Calculated properties

With HSE06 + SOC, we obtain for conduction-band electrons in hexagonal GeSb4Te7 [P-3m1, #164] a thermoelectric power (TEP) at 600 K with doping of 1e+19 per cubic centimetre of -184 μV K⁻¹ and a thermoelectric power (TEP) at 600 K with doping of 1e+20 per cubic centimetre of -101 μV K⁻¹.
With r²SCAN + SOC, we obtain for p-type transport in monazite-type YPO4 (remark: The holes are so heavy that they may hop rather than move in bands, which the calculation assumes) a thermoelectric power (TEP) at 600 K with doping of 1e+18 per cubic centimetre of 789 μV K⁻¹, a thermoelectric power (TEP) at 600 K with doping of 1e+19 per cubic centimetre of 590 μV K⁻¹, a thermoelectric power (TEP) at 600 K with doping of 1e+20 per cubic centimetre of 392 μV K⁻¹ and a thermoelectric power (TEP) at 600 K with doping of 1e+21 per cubic centimetre of 194 μV K⁻¹.
With r²SCAN + SOC, we obtain for p-type transport in orthorhombic Na2Mg2RuH8 [Pbam, #55] (remark: The holes are so heavy that they may hop rather than move in bands, which the calculation assumes) a thermoelectric power (TEP) at 600 K with doping of 1e+18 per cubic centimetre of 757 μV K⁻¹, a thermoelectric power (TEP) at 600 K with doping of 1e+19 per cubic centimetre of 559 μV K⁻¹, a thermoelectric power (TEP) at 600 K with doping of 1e+20 per cubic centimetre of 361 μV K⁻¹ and a thermoelectric power (TEP) at 600 K with doping of 1e+21 per cubic centimetre of 165 μV K⁻¹.
Calculations on p-type transport in monoclinic Sn2SiF8 [C2/m, #12] with HSE06 + SOC yield a thermoelectric power (TEP) at 600 K with doping of 1e+18 per cubic centimetre of 783 μV K⁻¹, a thermoelectric power (TEP) at 600 K with doping of 1e+19 per cubic centimetre of 584 μV K⁻¹, a thermoelectric power (TEP) at 600 K with doping of 1e+20 per cubic centimetre of 386 μV K⁻¹ and a thermoelectric power (TEP) at 600 K with doping of 1e+21 per cubic centimetre of 186 μV K⁻¹.
Calculations on p-type transport in monoclinic CaGe4O9 [C2, #5] with r²SCAN + SOC (remark: The holes are so heavy that they may hop rather than move in bands, which the calculation assumes) yield a thermoelectric power (TEP) at 600 K with doping of 1e+18 per cubic centimetre of 858 μV K⁻¹, a thermoelectric power (TEP) at 600 K with doping of 1e+19 per cubic centimetre of 660 μV K⁻¹, a thermoelectric power (TEP) at 600 K with doping of 1e+20 per cubic centimetre of 461 μV K⁻¹ and a thermoelectric power (TEP) at 600 K with doping of 1e+21 per cubic centimetre of 262 μV K⁻¹.
With r²SCAN + SOC, we obtain for p-type transport in triclinic Cd2P2O7 [P-1, #2] a thermoelectric power (TEP) at 600 K with doping of 1e+18 per cubic centimetre of 754 μV K⁻¹, a thermoelectric power (TEP) at 600 K with doping of 1e+19 per cubic centimetre of 555 μV K⁻¹, a thermoelectric power (TEP) at 600 K with doping of 1e+20 per cubic centimetre of 358 μV K⁻¹ and a thermoelectric power (TEP) at 600 K with doping of 1e+21 per cubic centimetre of 171 μV K⁻¹.
With r²SCAN + SOC, we obtain for p-type transport in cubic Li2IrIn [F-43m, #216] (remark: The undoped crystal's own electrons and holes change the coefficient by 10 μV/K or more up to 10²¹ per cm³ at 300 K, up to 10²¹ at 600 K and up to 10²¹ at 900 K, and the second set's often at heavier doping and lower temperature too. Those values, of which some even have their sign reversed, hang on the overlap, and on giving electrons and holes the same relaxation time. HSE06 gives these bands no gap) a thermoelectric power (TEP) at 600 K with doping of 1e+18 per cubic centimetre of -10 μV K⁻¹, a thermoelectric power (TEP) at 600 K with doping of 1e+19 per cubic centimetre of -10 μV K⁻¹, a thermoelectric power (TEP) at 600 K with doping of 1e+20 per cubic centimetre of -10 μV K⁻¹ and a thermoelectric power (TEP) at 600 K with doping of 1e+21 per cubic centimetre of -11 μV K⁻¹.
Calculations on conduction-band electrons in orthorhombic Ba2Sn [Pnma, #62] with HSE06 + SOC yield a thermoelectric power (TEP) at 600 K with doping of 1e+18 per cubic centimetre of -286 μV K⁻¹, a thermoelectric power (TEP) at 600 K with doping of 1e+19 per cubic centimetre of -251 μV K⁻¹, a thermoelectric power (TEP) at 600 K with doping of 1e+20 per cubic centimetre of -108 μV K⁻¹ and a thermoelectric power (TEP) at 600 K with doping of 1e+21 per cubic centimetre of -58 μV K⁻¹.
With HSE06 + SOC, we obtain for p-type transport in monoclinic OsPS [P21/c, #14] a thermoelectric power (TEP) at 600 K with doping of 1e+18 per cubic centimetre of 757 μV K⁻¹, a thermoelectric power (TEP) at 600 K with doping of 1e+19 per cubic centimetre of 559 μV K⁻¹, a thermoelectric power (TEP) at 600 K with doping of 1e+20 per cubic centimetre of 363 μV K⁻¹ and a thermoelectric power (TEP) at 600 K with doping of 1e+21 per cubic centimetre of 174 μV K⁻¹.
With HSE06 + SOC, we obtain for conduction-band electrons in rhombohedral ScIn3S6 [R3, #146] a thermoelectric power (TEP) at 600 K with doping of 1e+18 per cubic centimetre of -428 μV K⁻¹, a thermoelectric power (TEP) at 600 K with doping of 1e+19 per cubic centimetre of -246 μV K⁻¹, a thermoelectric power (TEP) at 600 K with doping of 1e+20 per cubic centimetre of -125 μV K⁻¹ and a thermoelectric power (TEP) at 600 K with doping of 1e+21 per cubic centimetre of -64 μV K⁻¹.
Calculations on conduction-band electrons in tetragonal Rb3TiF7 [P4/mbm, #127] with HSE06 + SOC (remark: The electrons are so heavy that they may hop rather than move in bands, which the calculation assumes) yield a thermoelectric power (TEP) at 600 K with doping of 1e+18 per cubic centimetre of -883 μV K⁻¹, a thermoelectric power (TEP) at 600 K with doping of 1e+19 per cubic centimetre of -684 μV K⁻¹, a thermoelectric power (TEP) at 600 K with doping of 1e+20 per cubic centimetre of -486 μV K⁻¹ and a thermoelectric power (TEP) at 600 K with doping of 1e+21 per cubic centimetre of -286 μV K⁻¹.
With r²SCAN + SOC, we obtain for conduction-band electrons in monoclinic AgCuGa2Te2Se2 [C2, #5] (remark: The undoped crystal's own electrons and holes change the coefficient by 10 μV/K or more up to 10¹⁸ per cm³ at 900 K, and the second set's often at heavier doping and lower temperature too. Those values hang on the gap, and on giving electrons and holes the same relaxation time. r2SCAN usually makes a gap too narrow. HSE06 gives these bands a gap of 1.07 eV) a thermoelectric power (TEP) at 600 K with doping of 1e+18 per cubic centimetre of -277 μV K⁻¹, a thermoelectric power (TEP) at 600 K with doping of 1e+19 per cubic centimetre of -123 μV K⁻¹ and a thermoelectric power (TEP) at 600 K with doping of 1e+20 per cubic centimetre of -73 μV K⁻¹.